First-principles data

| Crystal | Space group | Case | Method | Remark | Result |
|---|---|---|---|---|---|
| Pb₂NiN₂ | Fmmm, orthorhombic | - | r²SCAN | - | ΔEf 0.58 eV/atom |
| TaAuZn₂ | Fm3̄m, cubic | - | GGA-PBEsol | - | softest optical mode frequency at q = 0 (negative if unstable) 96.83 cm⁻¹ |
| BaInBrCl₂ | P2₁/m, monoclinic | - | r2SCAN + spin-orbit coupling | - | Eg (r2SCAN+SOC) 3.53 eV |
| Ba₂LaTaO₆ | R3̄, rhombohedral | +1.5% uniaxial strain along [1-100], other dimensions held | BEEF-vdW | - | total energy per atom referenced to zero strain 1.757 meV per atom; uniaxial stress (tension positive) 2.622 GPa |
| Pb₃Ge₃Si₂ | Pmm2, orthorhombic | - | r²SCAN | - | ρ 6.519 g/cm3; average nearest-neighbor distance ⟨dNN⟩ 2.583 Å; cell length a 4.173 Å; lattice constant b 4.333 Å; lattice parameter c 12.62 Å; average of the 4 shortest interatomic distances from the Pb site 2.781 Å |
| P4₂/nmc ZrO₂(101) on a Pmc2₁ AlInN₂(010) [wurtzite (10-10)] substrate | - | - | r2SCAN+rVV10 | - | work of separation 1.48 J/m2; shortest distance across the interface 2.13 Å; potential step due to the interface dipole 0.69 eV |
| K₄GdNp₃O₁₂ | Im3̄m, cubic | - | r²SCAN | - | splitting between the top valence band and the next same-spin band 0.40 eV |
| ZrI₂Br | Cmcm, orthorhombic | - | r2SCAN+rVV10 | - | Drude plasma frequency 0.85 eV; rms band velocity at the Fermi level 2.63 ×10⁵ m/s; ρλ 224 ×10⁻¹⁶ Ω m²; lowest plasma frequency ωp 0.30 eV; maximum plasma frequency 1.37 eV; resistivity scaling figure of merit ρλ for the best axis 101 ×10⁻¹⁶ Ω m² |
| RbLiNpBr₅ | C2/c, monoclinic | - | r2SCAN+rVV10 | - | ΔEf -1.86 eV/atom |
| Cmc2₁ SrBi₂Ta₂O₉(100) on an I4mm BaSrTi₂O₆(110) [perovskite (100)] substrate | - | - | r2SCAN+rVV10 | - | work of separation 1.99 J/m2; shortest distance across the interface 1.93 Å; potential step due to the interface dipole 1.26 eV |
| RbSnIO₆ | P6₃22, hexagonal | - | HSE06 | - | calculated Eg^dir 4.34 eV; calculated Eg^SOC 4.19 eV; calculated direct band gap with SOC 4.34 eV |
| Tl4VCl6 | P4/mnc | - | r2SCAN+U+rVV10 | - | Tl-site Vzz 5.48 ×10²¹ V/m²; EFG asymmetry parameter η at the Tl site 0.96; V-site Vzz -1.49 ×10²¹ V/m²; EFG asymmetry parameter η at the V site 0.00; unsigned quadrupole coupling constant (QCC) of V 1.88 MHz; maximum vanadium nuclear quadrupole resonance (NQR) frequency 0.402 MHz |
| PtCuAu₂ | P4mm, tetragonal | - | r²SCAN | - | worst-axis resistivity scaling figure of merit ρ0 × λ 11.3 ×10⁻¹⁶ Ω m² |
| SnGe | P-6m2 | -3% uniaxial strain along [0001], other dimensions held | GFN1-xTB (tight binding) | - | total energy per atom referenced to zero strain 9.426 meV per atom; uniaxial stress (tension positive) -3.626 GPa |
| Ag₃IrF₆ | P2₁/c, monoclinic | - | r2SCAN shifted to the HSE06 gap | - | refractive index in the long-wavelength limit 1.80; high-frequency dielectric constant 3.25; refractive index at a wavelength of 589 nm 1.87; double refraction at long wavelengths 0.015; birefringence Δn at 589 nm 0.044; direct optical absorption onset E_onset at 1 μm⁻¹ 2.63 eV |
| CoSnGe | F-43m | - | r²SCAN | metallic, and in good metals electrons carry most of the heat | electronic thermal conductivity LσT at 300 K (Wiedemann–Franz) 36 W/m-K; bulk/shear modulus ratio 3.39; longitudinal sound velocity vL 4.54 km s⁻¹; transverse elastic wave velocity vt 2.09 km s⁻¹; vm 2.35 km s⁻¹; TD 272 K; lower limit of lattice thermal conductivity 0.73 W/m-K |
| Ca₃Co₂Ge₇ | Cmmm, orthorhombic | - | r²SCAN | - | worst-axis resistivity scaling figure of merit ρ0 × λ 51.0 ×10⁻¹⁶ Ω m² |
| Na₂Mn(CO₃)(PO₄) | P2₁/m, monoclinic | - | r2SCAN+U | - | μ_0M_s 0.31 T |
| PrOs4B4 | P42/n | - | r²SCAN | - | shear modulus μ 118 GPa; modulus of elasticity in tension 308 GPa; ν 0.31; ρ 13.6 g/cm3; bulk modulus under hydrostatic loading 269 GPa; universal anisotropic index 0.31 |
| KAg₂Te₂ | P2₁/m, monoclinic | (102̄) surface | r2SCAN+rVV10 | - | E_surf 0.44 J/m2 |
| CoNi₂B | Cmcm, orthorhombic | - | r²SCAN | metallic, and in good metals electrons carry most of the heat | bulk/shear modulus ratio 2.58; longitudinal sound velocity vL 6.48 km s⁻¹; transverse elastic wave velocity vt 3.28 km s⁻¹; vm 3.67 km s⁻¹; TD 521 K; lower limit of lattice thermal conductivity 1.6 W/m-K |
| LiHg₃ | P6₃/mmc, hexagonal | - | r²SCAN | - | wavelength of the reflectance dip 690 nm; reflectance at the dip 70 % |
| La₃Rh₂Pt₇ | R3̄m, rhombohedral | - | r²SCAN | - | La-5d N(EF) per eV per La atom 0.45; La-4f N(EF) per eV per La atom 0.052; Rh-4d N(EF) per eV per Rh atom 1.01; Pt-5d N(EF) per eV per Pt atom 0.43 |
| Sc₃Ni₄Zn | R3̄m, rhombohedral | - | r²SCAN | - | shear modulus μ 37.6 GPa; modulus of elasticity in tension 102 GPa; ν 0.36; ρ 6.23 g/cm3; bulk modulus under hydrostatic loading 124 GPa; universal anisotropic index 0.52 |
| CsSrFeF₆ | Imma, orthorhombic | - | r2SCAN+U | - | number of electrons in occupied 5p states per Cs atom 6.0; centre of gravity of the occupied Cs 5p states with respect to the top of the valence band -4.91 eV; number of electrons in occupied 3d states per Fe atom 5.5; centre of gravity of the occupied Fe 3d states with respect to the top of the valence band -5.25 eV; number of electrons in occupied 2p states per F atom 5.7; centre of gravity of the occupied F 2p states with respect to the top of the valence band -2.06 eV |
| Sr₃Zn₃Ge₂ | Cmcm, orthorhombic | - | r²SCAN | - | number of electrons in occupied 3d states per Zn atom 10; occupied Zn 3d band centre relative to EF -7.34 eV; number of electrons in occupied 4s states per Ge atom 1.7; occupied Ge 4s band centre relative to EF -8.16 eV; number of electrons in occupied 4p states per Ge atom 4.2; occupied Ge 4p band centre relative to EF -1.89 eV |
| Sr3Ag2 | R-3 | - | r²SCAN | - | elastic constant C15 -0.3 GPa |
| Sr₂MgAu₇ | P4̄m2, tetragonal | - | r²SCAN | - | lightness in the CIE L*a*b* color space 79; CIELAB a* (+ red, − green) 2; CIELAB b* (+ yellow, − blue) 12; CIELAB chroma 12 |
| a-Ga₄₀O₆₀ (at.%) | - | holes trapped by the film itself, mean over sites | HSE06 | this method missed its lab check; a learned potential made the glass | ε_vert(+1→0) − E_VBM 2.62 eV; vertical transition level (+1 → 0), depth below the conduction band minimum 1.13 eV |
| β-AgVO3 | Cm | - | r²SCAN | signs depend on the cell's orientation | linear electro-optic coefficient r31 -1.57 pm/V; linear electro-optic coefficient r62 0.66 pm/V; linear electro-optic coefficient r51 0.64 pm/V; linear electro-optic coefficient r42 -0.58 pm/V; linear electro-optic coefficient r33 -0.56 pm/V; linear electro-optic coefficient r21 -0.15 pm/V |
| AgAlTeSe | I2₁2₁2₁, orthorhombic | Se-site vacancy (V(Se)) | r2SCAN+rVV10 with HSE06 band edges | - | number of unpaired electrons in the +2 charge state 0.00; number of unpaired electrons in the 0 charge state 0.00; number of unpaired electrons in the -1 charge state 1 |
| GaTiF₆ | P1̄, triclinic | - | r2SCAN+U | - | μ_0M_s 0.12 T |